Calculated properties

We ran LAK on Re2AuGa [P4/mmm] and found that its volume of the unit cell is 61.86 Å³ and its number of atoms in the cell is 4.
We ran PBE on InGa3Sb3As [Amm2] and found that its unit cell volume (16 atoms) is 477.4 Å³.
When the magnesium platinum hydride Mg2PtH4 [Fmmm, no. 69] is calculated with PBEsol (remark: doubtful: it relaxed to a cell whose proportions differ from the given one's by over 8%), the unit cell volume is 247.1 Å³ and the number of formula units Z is 4.
We ran r2SCAN+rVV10 on Bi3Te2Se2 [C2/m, no. 12] and found that its volume of the unit cell is 459.6 Å³ and its number of formula units Z is 2.